Crystal & Symmetry & measured & Functional & Remark & Result \\
\hline
orthorhombic MnGeO$_{4}$ & Cmmm & - & r²SCAN+U & - & largest atomic moment 2.57 μB; magnetisation 0.00 T; lead of parallel spins over the best other order -7 meV per magnetic atom \\
cubic Mn$_{3}$Co$_{8}$Si$_{5}$ & Pm$\bar{3}$m & - & r²SCAN & - & largest atomic moment 3.19 μB; magnetisation 1.15 T; size of the spin polarisation at Fermi level 100 %; lead of parallel spins over the best other order 90 meV per magnetic atom \\
orthorhombic Fe$_{5}$Si$_{3}$ & Cmmm & Fe5Si3 (Mn5Si3 type, P63/mcm): ordered moment 1.05 μB (for Fe, one of two inequivalent Fe sites); Fe5Si3 (P63/mcm): saturation magnetisation 0.75 T & r²SCAN & - & largest atomic moment 2.87 μB; magnetisation 0.00 T; size of the spin polarisation at Fermi level 0.00 %; lead of parallel spins over the best other order -6 meV per magnetic atom \\
VSi2O6 & C2/c & - & r²SCAN+U & the magnetic order is undecided & largest atomic moment 0.79 μB; magnetisation 0.11 T; lead of parallel spins over the best other order 0.0 meV per magnetic atom \\